Calculated properties

KTlTe2 in I4/mcm; HSEsol; unit-cell volume (16 atoms): 543.2 Å³
zinc-blende magnesium monosulfide; PET-OMat-S (machine-learned potential); conventional cell volume: 184.8 Å³; number of atoms in the cell: 8; volume per atom: 23.10 Å³
PbSnSSe in Amm2; PBEsol; unit-cell volume: 203.4 Å³; number of atoms in the cell: 8; volume per atom: 25.42 Å³
MgGe2Bi2 in P3; r2SCAN+rVV10; unit-cell volume (80 atoms): 2242 Å³
Ge5C in I-4m2; LDA; unit cell volume: 220.7 Å³; number of formula units Z: 2
BaLaCuSe3 in P2_1/m; r²SCAN; cell volume V: 353.2 Å³; number of formula units Z: 2
CaMg2Bi2 in P-3m1; PET-OMAD-S+D3(BJ) (machine-learned potential); cell volume (Z = 1): 139.5 Å³
ZnCdSn2O4 in Amm2; MACE-MPA-0 (machine-learned potential); volume of the unit cell: 273.0 Å³; number of formula units Z: 2
Cd3F2BrCl3 in Fmm2; optB88-vdW; unit-cell volume (Z = 4): 1028 Å³
Ga3AlN4 in P3m1; PBE; unit cell volume: 91.85 Å³; number of formula units Z: 1
Co3Zn5Ga4 in P4/mmm; r²SCAN; cell volume V: 159.4 Å³; number of atoms in the cell: 12; volume per atom: 13.28 Å³
ZrTeS in P3m1; r2SCAN+rVV10; unit cell volume: 80.91 Å³; number of formula units Z: 1
KLiSe in P4/nmm; SCAN; unit cell volume (6 atoms): 145.4 Å³
Cd4ZnSTe4 in R3m; r²SCAN; conventional cell volume (hexagonal axes): 954.1 Å³; number of formula units Z: 3
Hg2Te3O8 in C2/c; HSE06; volume of the conventional unit cell (Z = 4): 957.3 Å³; volume per atom: 18.41 Å³
monoclinic zirconium(IV) oxide; rigid-ion Morse (force field); cell volume V: 141.6 Å³; number of formula units Z: 4
Ir2Ni4Al2C in P4/mmm; SCAN+rVV10; unit-cell volume: 102.4 Å³; number of atoms in the cell: 9
K3AlTe3 in P2_1/c; r2SCAN+rVV10; volume of the conventional unit cell (Z = 4): 1074 Å³; volume per atom: 38.36 Å³
RhCo in Fd-3m; PBE; volume of the conventional unit cell: 409.7 Å³; number of atoms in the cell: 32; volume per atom: 12.80 Å³
LiNbO3-type ZnPbO3 in R3c; r²SCAN; unit-cell volume (hexagonal axes, 30 atoms): 366.5 Å³
K2TaNbO6 in P4/mmm; PBE; unit cell volume (10 atoms): 130.6 Å³
RhAl3 in R-3m; PBEsol; unit-cell volume (hexagonal axes, 12 atoms): 181.1 Å³; volume per atom: 15.09 Å³
Sr5YO6 in C2/m; r²SCAN; unit cell volume (24 atoms): 394.1 Å³; volume per atom: 16.42 Å³
Ru2RhCo2 in R3m; PBEsol; cell volume (hexagonal axes): 184.1 Å³; number of atoms in the cell: 15